Within DFT-r2SCAN, Pr3Si2O8Cl [C2/c] is found to have a hole effective mass at 19 degrees from the direction perpendicular to the ab plane of 3.0 m₀, a hole mass along the b-axis of 4.4 m₀ and a valence-band hole effective mass at an angle of 19° to a of 10 m₀. layered perovskite lanthanum dititanate [P21, no. 4] was studied in revPBE+D3, where its static dielectric constant κ equals 58.9. Experiment gives La2Ti2O7 (P21) a static permittivity of 60 (perovskite layer, ceramic). Within r2SCAN+rVV10, a-Si0.73Al0.27OxNy (N/(N+O) = 0.58) (remark: a learned potential made the glass) is found to have an average Al Born effective charge Z* of 2.79 e, an average N Born effective charge Z* of -2.29 e, an average O Born effective charge Z* of -1.95 e and an average Si Born effective charge Z* of 3.22 e. C8H8Ag2N4O5S [P-1, no. 2] was studied in r2SCAN+rVV10 shifted to the HSE06 gap, where its calculated E_onset − Eg equals 0.00 eV, its α_direct at λ = 589 nm equals 0.00 per μm and its ideal solar cell efficiency for a 0.5 μm thick absorber with direct absorption only equals 12.6 %.